- Ho/AlGaAs₂(001) metal-semiconductor junction: r²SCAN areal energy density of the interface -2.85 J m-2
- Cd₃(OH)₂Br₂Cl₂ (space group R-3m): HSE06+D3 heat of formation -1.08 eV/atom
- VP₂H₈Br₆ (space group I4/m): r2SCAN+rVV10 energy above the ground-state hull 0.0 meV per atom, cohesive energy per atom 2.79 eV/atom, calculated density 3.36 g/cm³
- BeCd₄Se₅ (space group I-4): PBEsol+D3(BJ) direction-averaged hole mass m_h (harmonic mean) 0.226 m_e
- Ba3CrS5 (space group P63/mcm): r2SCAN+rVV10 shortest Cr–S bond length 2.46 angstrom, nearest-neighbour spacing d(S–S) 3.03 angstrom, shortest Ba–S bond length 3.04 angstrom
- Sr₂FeTeO₆ (space group P-1): r2SCAN+U zz component of the Sr electric-field-gradient tensor in its principal axis system -3.79 ×10²¹ V/m², EFG asymmetry parameter η at the Sr site 0.40, magnitude of e²qQ/h at the Sr site 27.9 MHz, highest zero-field quadrupole resonance frequency of the Sr nuclei 4.59 MHz, zz component of the Fe electric-field-gradient tensor in its principal axis system 16.5 ×10²¹ V/m², EFG asymmetry parameter η at the Fe site 0.01
- Ba2Cd6BiSb (space group Amm2): PET-OMat-S (machine-learned potential) G_H 14.82 GPa, E_Hill 38.90 GPa, polycrystalline Poisson's ratio ν (Hill average) 0.313, longitudinal wave speed c_L in a polycrystal 2.807 km/s, transverse wave speed c_T in a polycrystalline solid 1.465 km/s, elastic-constant Debye temperature T_D 155.7 K
- Rb₂SrThS₄ (space group P2/m), v_Th center, in the growth that favours it most: r2SCAN+rVV10 with HSE06 band edges (remark: further charges may be stable) formation energy ΔE_f with the Fermi level at the center of the bandgap 3.12 eV
- Sc₃AgGa₂ (space group P4/mmm): r²SCAN imaginary part of the interband dielectric function at 0.5 eV 31, imaginary part of the interband dielectric function at 0.75 eV 32, imaginary part of the interband dielectric function at 1 eV 35, imaginary part of the interband dielectric function at 1.25 eV 34, imaginary part of the interband dielectric function at 1.5 eV 28, imaginary part of the interband dielectric function at 2 eV 23
- 2H-molybdenum(IV) selenide, Fe_Mo center: HSE (remark: further charges may be stable) zero-phonon energy for hole capture at a centre of charge -1 0.72 eV, lattice reorganization energy λ (h⁺ capture, initial q = -1) 0.05 eV, photoluminescence peak energy for radiative recombination of a valence-band hole with the defect in charge state -1 0.68 eV, spectral width of the emission at T = 300 K (h⁺ capture, initial q = -1) 0.12 eV
- Y₄Mg₃Fe₂ (space group P2/m): r²SCAN total magnetic moment per atom 0.33 μB per atom
- LaPtO (space group Cmcm): r²SCAN calculated density 9.74 g/cm³, cohesive energy per atom 6.43 eV/atom, density of states at the Fermi level 0.12 per eV per atom
- I4/mmm La2O2Te(103) on P-3m1 CaMg2Sb2(0001): r2SCAN+rVV10 with HSE06 band edges valence band lineup (La₂O₂Te measured from CaMg₂Sb₂) -1.11 eV, conduction band lineup (La₂O₂Te measured from CaMg₂Sb₂) 0.33 eV
- ScIrPdSn (space group F-43m): r²SCAN average atomic basin volume of scandium from Bader analysis 9.9 Å³, average atomic basin volume of iridium from Bader analysis 23.0 Å³, average atomic basin volume of palladium from Bader analysis 18.3 Å³, average atomic basin volume of tin from Bader analysis 17.0 Å³
- Ba₂FePaS₅ (space group Cmc2₁): r2SCAN+rVV10 zz component of the Fe electric-field-gradient tensor in its principal axis system -6.43 ×10²¹ V/m², EFG asymmetry parameter η at the Fe site 0.98
- ordered Ba₀.₅Sr₀.₅CuO₂ (space group P4/mmm): r2SCAN shifted to the HSE06 gap refractive index n (λ → ∞) 2.58, ε_∞ 6.65, refractive index at a wavelength of 589 nm 3.27, birefringence Δn at long wavelengths 0.849, Δn(589 nm) 1.689, direct absorption onset at α = 1 μm⁻¹ 2.51 eV